PBE+SOC run on Sn2GePb [P3m1] finished: cell volume V (8 atoms) = 284.5 Å³, volume per atom = 35.56 Å³
DFT-r2SCAN run on Ba3CaZn8 [P3m1] finished: cell volume V = 284.4 Å³, number of formula units Z = 1, volume per atom = 23.70 Å³
PET-OMat-S (machine-learned potential) run on BaPb4TeS4 [Imm2] finished: cell volume V (Z = 2) = 602.1 Å³
DFT-r2SCAN run on CaAg3Si2 [P6/mmm] finished: cell volume V (Z = 1) = 115.4 Å³
DFT (LDA) run on Al2SeTe2 [R-3m] finished: cell volume V (hexagonal axes) = 364.8 Å³, number of atoms in the cell = 15
DFT-r2SCAN run on HfNi4B [P6/mmm] finished: cell volume V = 136.0 Å³, number of atoms in the cell = 12
DFT-r2SCAN run on MnFe2Co3 [P4/mmm] finished: cell volume V (6 atoms) = 69.06 Å³
PET-OMat-S (machine-learned potential) run on cubic Sr2FeMoO6 finished: cell volume V = 510.4 Å³, number of atoms in the cell = 40, volume per atom = 12.76 Å³
vdW-DF3-opt2 run on Lu5Ge3 [P63/mcm] finished: cell volume V = 360.5 Å³, number of atoms in the cell = 16
DFT-PBE run on Dy2Ru9Fe3P7 [P-6] finished: cell volume V (Z = 1) = 297.2 Å³
MACE-MPA-0 (machine-learned potential) run on NbNiSi [F-43m] finished: cell volume V (12 atoms) = 180.8 Å³
DFT-HSE06 run on rhombohedral Al4C3 finished: cell volume V (hexagonal axes) = 239.6 Å³, number of atoms in the cell = 21, volume per atom = 11.41 Å³
r2SCAN+rVV10 run on GeC [P21/m] finished: cell volume V (32 atoms) = 521.6 Å³
DFT-r2SCAN run on δ′-NbN [P63/mmc] finished: cell volume V = 42.62 Å³, number of formula units Z = 2
PET-OMAD-S (machine-learned potential) run on Ta2SiGe [Pmmm] finished: cell volume V = 63.79 Å³, number of formula units Z = 1
DFT-r2SCAN run on TaHfC2 [C2/m] finished: cell volume V (24 atoms) = 281.6 Å³
DFT-PBEsol run on PNbAs2I2 [Imm2] finished: cell volume V (24 atoms) = 634.6 Å³
r2SCAN+U run on Ga7Ti8VF48 [P-1] finished: cell volume V = 809.0 Å³, number of formula units Z = 1, volume per atom = 12.64 Å³
SevenNet-l3i5 (machine-learned potential) run on AuAsO3 [C2/m] finished: cell volume V = 273.6 Å³, number of formula units Z = 4
DFT-r2SCAN run on TiWB2O8 [I-4m2] finished: cell volume V = 202.3 Å³, number of formula units Z = 2
PET-MAD-S 1.6 (machine-learned potential) run on CuPt-ordered InAlP2 [R3m] finished: cell volume V (hexagonal axes) = 276.3 Å³, number of atoms in the cell = 12
SevenNet-l3i5 (machine-learned potential) run on Zr2SbP [P63/mmc] finished: cell volume V (8 atoms) = 171.4 Å³, volume per atom = 21.43 Å³
DFT-HSE06 run on W5Al2C3 [R-3m] finished: cell volume V (hexagonal axes, 30 atoms) = 379.2 Å³
DFT-r2SCAN run on zinc-blende CdSe [F-43m] finished: cell volume V = 230.8 Å³, number of formula units Z = 4